Calculated properties

(001) Ruddlesden-Popper Sr2FeO4 surface, terminated by O over Sr by r2SCAN => on-site magnetic moment μ of the outermost Fe atoms 3.07 μ_B
(100) orthorhombic HoCoGa surface [Pnma], terminated by Ho over Co by r2SCAN (remark: 4f moments left out) => on-site magnetic moment μ of the outermost Co atoms 1.37 μ_B
Bi2Cu5B4O14 [P-1], (111) surface, ending in O over Bi by r2SCAN => on-site magnetic moment μ of the outermost Cu atoms 0.66 μ_B
(001) monoclinic Ba3SrIr2O9 surface [C2/c], terminated by half a plane of BaO over O and Ir by r2SCAN => on-site magnetic moment μ of the outermost Ir atoms 0.98 μ_B
(101) orthorhombic Ba2CoO4 surface [Pnma], terminated by 2 O over Ba by r2SCAN+U => on-site magnetic moment μ of the outermost O atoms 0.41 μ_B, on-site magnetic moment μ of the outermost Co atoms 2.93 μ_B
LiSr2Fe2N3 [C2/c], (010) surface, ending in 2 Sr over N by r2SCAN => on-site magnetic moment μ of the outermost Fe atoms 2.46 μ_B
Ba3Sc2Cr2As2O5 [I4/mmm], (103) surface, ending in half a plane of Ba over As by r2SCAN => on-site magnetic moment μ of the outermost Cr atoms 3.05 μ_B
MnNi2Al3 [P4/mmm], (100) surface, ending in half a plane of MnNi2 over 3 Al by r2SCAN => on-site magnetic moment μ of the outermost Mn atoms 3.92 μ_B
(110) L12 MnZn3 surface, terminated by half a plane of Zn over MnZn by r2SCAN => on-site magnetic moment μ of the outermost Mn atoms 3.92 μ_B